Simulation summary

TaNb6Ru5 (space group Cmmm) by r2SCAN → Drude plasma frequency 3.70 eV, rms electron group velocity at EF 2.96 ×10⁵ m/s, electrical resistivity times electron MFP 12.0 ×10⁻¹⁶ Ω m², lowest plasma frequency ωp 3.17 eV, maximum plasma energy ħω_p 4.16 eV, resistivity–mean free path product along the best axis 9.82 ×10⁻¹⁶ Ω m²
Hf6CrAl2 (space group P-62m, no. 189) by r2SCAN → Drude plasma frequency 1.96 eV, rms electron group velocity at EF 2.00 ×10⁵ m/s, electrical resistivity times electron MFP 28.0 ×10⁻¹⁶ Ω m², lowest plasma frequency ωp 1.40 eV, maximum plasma energy ħω_p 2.76 eV, resistivity–mean free path product along the best axis 15.0 ×10⁻¹⁶ Ω m²
ScPd14Ga (space group P4/mmm, no. 123) by r2SCAN → Drude plasma frequency 4.10 eV, rms electron group velocity at EF 3.29 ×10⁵ m/s, electrical resistivity times electron MFP 11.3 ×10⁻¹⁶ Ω m², lowest plasma frequency ωp 3.69 eV, maximum plasma energy ħω_p 4.29 eV, resistivity–mean free path product along the best axis 10.6 ×10⁻¹⁶ Ω m²
Mg3Cu2Al (space group Fd-3m, no. 227) by r2SCAN → Drude plasma frequency 3.14 eV, rms electron group velocity at EF 5.42 ×10⁵ m/s, electrical resistivity times electron MFP 31.2 ×10⁻¹⁶ Ω m²
Sr2Ni4AlGe3 (space group P-4m2, no. 115) by r2SCAN → Drude plasma frequency 4.19 eV, rms electron group velocity at EF 4.21 ×10⁵ m/s, electrical resistivity times electron MFP 12.3 ×10⁻¹⁶ Ω m², lowest plasma frequency ωp 3.07 eV, maximum plasma energy ħω_p 4.64 eV, resistivity–mean free path product along the best axis 9.84 ×10⁻¹⁶ Ω m²
CaSn2P2 (space group R-3m) by r²SCAN+rVV10 → Drude plasma frequency 1.11 eV, rms electron group velocity at EF 3.67 ×10⁵ m/s, electrical resistivity times electron MFP 153 ×10⁻¹⁶ Ω m², lowest plasma frequency ωp 0.89 eV, maximum plasma energy ħω_p 1.21 eV, resistivity–mean free path product along the best axis 133 ×10⁻¹⁶ Ω m²
YAuAl (space group Pnma, no. 62) by r2SCAN → Drude plasma frequency 3.58 eV, rms electron group velocity at EF 4.42 ×10⁵ m/s, electrical resistivity times electron MFP 18.4 ×10⁻¹⁶ Ω m², lowest plasma frequency ωp 2.80 eV, maximum plasma energy ħω_p 4.52 eV, resistivity–mean free path product along the best axis 11.3 ×10⁻¹⁶ Ω m²
Ca2Pd3Bi4 (space group I4/mmm) by r²SCAN+rVV10 → Drude plasma frequency 3.78 eV, rms electron group velocity at EF 5.82 ×10⁵ m/s, electrical resistivity times electron MFP 21.9 ×10⁻¹⁶ Ω m², lowest plasma frequency ωp 1.43 eV, maximum plasma energy ħω_p 4.52 eV, resistivity–mean free path product along the best axis 15.6 ×10⁻¹⁶ Ω m²
AgAu3 (space group Cmmm, no. 65) by r2SCAN → Drude plasma frequency 8.76 eV, rms electron group velocity at EF 14.0 ×10⁵ m/s, electrical resistivity times electron MFP 9.18 ×10⁻¹⁶ Ω m², lowest plasma frequency ωp 8.33 eV, maximum plasma energy ħω_p 9.32 eV, resistivity–mean free path product along the best axis 8.16 ×10⁻¹⁶ Ω m²
MgPdP (space group P21/m) by r2SCAN → Drude plasma frequency 3.22 eV, rms electron group velocity at EF 3.87 ×10⁵ m/s, electrical resistivity times electron MFP 19.4 ×10⁻¹⁶ Ω m², lowest plasma frequency ωp 2.35 eV, maximum plasma energy ħω_p 4.40 eV, resistivity–mean free path product along the best axis 10.9 ×10⁻¹⁶ Ω m²
YAgBi2 (space group P4/nmm, no. 129) by r²SCAN+rVV10 → Drude plasma frequency 4.72 eV, rms electron group velocity at EF 8.83 ×10⁵ m/s, electrical resistivity times electron MFP 22.1 ×10⁻¹⁶ Ω m², lowest plasma frequency ωp 2.92 eV, maximum plasma energy ħω_p 5.40 eV, resistivity–mean free path product along the best axis 18.1 ×10⁻¹⁶ Ω m²
HfNbN2 (space group Pbcm) by r2SCAN → Drude plasma frequency 3.72 eV, rms electron group velocity at EF 4.53 ×10⁵ m/s, electrical resistivity times electron MFP 16.9 ×10⁻¹⁶ Ω m², lowest plasma frequency ωp 1.72 eV, maximum plasma energy ħω_p 5.25 eV, resistivity–mean free path product along the best axis 8.89 ×10⁻¹⁶ Ω m²